formula, symmetry, case, functional, remark, result
Y3InAl, Cmcm, -, r2SCAN, -, quadrupole coupling size (Al) 7.75 MHz; highest NQR line (Al) 2.32 MHz
Ca2GaSn2, P4/mbm, -, r2SCAN, -, interband ε2 (0.5 eV) 57; interband ε2 (0.75 eV) 48; interband ε2 (1 eV) 39; interband ε2 (1.25 eV) 22; interband ε2 (1.5 eV) 16; interband ε2 (2 eV) 19
melt-quenched amorphous Si0.73P0.16B0.11O2.02, -, -, r²SCAN+rVV10, a learned potential made the glass; this method failed its lab check; its conductivities tend to be low, Allen-Feldman thermal conductivity (600 K) 1.00 W/(m K)
ordered LaSb0.25As0.75, Pmmm, -, r²SCAN+rVV10, -, field gradient Vzz (Sb) -2.17 ×10²¹ V/m²; field gradient's asymmetry (Sb) 0.45; quadrupole coupling size (Sb) 28.6 MHz; highest NQR line (Sb) 8.25 MHz
Pb2SnZnSe4, P4/mmm, cell parameters taken from Pb2SnZnS4, r2SCAN, -, reflectance at 589 nm 55.51 %; refractive index at 589 nm 4.846; extinction coefficient at 589 nm 3.065; refractive index at 193 nm 1.162; extinction coefficient at 193 nm 1.796
Ga7Se10, R32, -, r²SCAN+rVV10, -, bulk modulus 29 GPa
Rb2LiGaF6, R-3m, "(11-20) surface, terminated by 2 F, with Rb2LiGaF2 beneath, from the bulk band edges", HSE06, -, surface electron affinity 1.10 eV
Cu2ZrSe2S, C2/m, n-type carriers, HSE06 with spin–orbit coupling, -, Seebeck coefficient at 300 K (doping 1e+18 per cm³) -499 μV/K; Seebeck coefficient at 300 K (doping 1e+19 per cm³) -303 μV/K; Seebeck coefficient at 300 K (doping 1e+20 per cm³) -131 μV/K; Seebeck coefficient at 300 K (doping 1e+21 per cm³) -21 μV/K
Rb2CuV2O4(PO4)2, P2_1/c, temp. 300 K, r2SCAN, -, median free path (heat carriers) 2.0 nm; median lifetime (heat carriers) 1.9 ps
LiSr2O6I, R-3, -, rMGGAC, -, calculated band gap 3.86 eV
BaCa3S4, P63/mmc, -, r²SCAN and r²SCAN+rVV10, -, electronic permittivity 4.65; ionic permittivity 6.16; refractive index 2.16; birefringence 0.043; reflectance below the gap 0.134; electronic polarisability 26.1 Å³ per formula unit
TiV4Mo3, P4/mmm, -, r2SCAN, -, plasma frequency 6.26 eV; rms Fermi velocity 4.81 ×10⁵ m/s; resistivity times mean free path 6.71 ×10⁻¹⁶ Ω m²; lowest plasma frequency 6.21 eV; highest plasma frequency 6.36 eV; resistivity times mean free path along best axis 6.70 ×10⁻¹⁶ Ω m²